Computed values

At the r2SCAN level, Fe9V2Zr (R-3m) shows a worst-axis ρ_0λ of 24.0 ×10⁻¹⁶ Ω m² and a transport spin polarization of 65 %.
At the r2SCAN level, Sc2AuGa3 (Pmm2) shows a worst-axis ρ_0λ of 22.0 ×10⁻¹⁶ Ω m² and a transport spin polarization of -3 %.
According to r2SCAN, FePS (Pmn21) has a worst-axis ρ_0λ of 247 ×10⁻¹⁶ Ω m².
According to r2SCAN, Ga4Pd3Sr2Ge (P-4m2) has a worst-axis ρ_0λ of 55.5 ×10⁻¹⁶ Ω m².
At the r2SCAN level, Au5Pt (Cmmm) shows a worst-axis ρ_0λ of 11.2 ×10⁻¹⁶ Ω m².
According to r2SCAN, Pt2Mg4GeSi (P-6m2) has a worst-axis ρ_0λ of 72.3 ×10⁻¹⁶ Ω m².
At the r2SCAN level, Pd9Nb2Sc (I4/mmm) shows a worst-axis ρ_0λ of 32.3 ×10⁻¹⁶ Ω m².
According to r2SCAN, La2NiGe3 (Pmm2) has a worst-axis ρ_0λ of 41.4 ×10⁻¹⁶ Ω m².
At the r2SCAN level, Ag4LaBa3 (Pm) shows a worst-axis ρ_0λ of 33.5 ×10⁻¹⁶ Ω m².
According to r2SCAN, GaIrTiSc (P4mm) has a worst-axis ρ_0λ of 15.3 ×10⁻¹⁶ Ω m².
According to r2SCAN, Ga4Ni2Ca3 (C2/m) has a worst-axis ρ_0λ of 40.5 ×10⁻¹⁶ Ω m².
According to r2SCAN, RhRuMn2 (P4/mmm) has a worst-axis ρ_0λ of 13.6 ×10⁻¹⁶ Ω m² and a transport spin polarization of 27 %.
According to r2SCAN+rVV10, TaMnS4 (P2/m) has a worst-axis ρ_0λ of 122 ×10⁻¹⁶ Ω m² and a transport spin polarization of 52 %.
According to r2SCAN, Mg4InGa (C2/m) has a worst-axis ρ_0λ of 12.5 ×10⁻¹⁶ Ω m².
According to r2SCAN, Zn2AuIr (I4/mmm) has a worst-axis ρ_0λ of 14.2 ×10⁻¹⁶ Ω m².
At the r2SCAN level, Hf2FeCo2IrAl2 (P-4m2) shows a worst-axis ρ_0λ of 25.8 ×10⁻¹⁶ Ω m².
At the r2SCAN level, Sr2PdAl2 (C2/c) shows a worst-axis ρ_0λ of 43.5 ×10⁻¹⁶ Ω m².
According to r2SCAN, Au3Pd3Ca2 (Pmmm) has a worst-axis ρ_0λ of 25.3 ×10⁻¹⁶ Ω m².
According to r2SCAN+rVV10, EuBi2 (Cmcm) has a worst-axis ρ_0λ of 115 ×10⁻¹⁶ Ω m².
At the r2SCAN level, InCo2U2 (P4/mbm) shows a worst-axis ρ_0λ of 16.6 ×10⁻¹⁶ Ω m² and a transport spin polarization of -46 %.
At the r2SCAN level, Au3Pd2La3 (Cmcm) shows a worst-axis ρ_0λ of 48.1 ×10⁻¹⁶ Ω m².
At the r2SCAN level, Y2ZnIn2 (Amm2) shows a worst-axis ρ_0λ of 20.3 ×10⁻¹⁶ Ω m² and a transport spin polarization of -16 %.
At the r2SCAN level, RuVTa2 (P4/mmm) shows a worst-axis ρ_0λ of 11.9 ×10⁻¹⁶ Ω m².
According to r2SCAN, Hf3CSb (Cmcm) has a worst-axis ρ_0λ of 35.1 ×10⁻¹⁶ Ω m².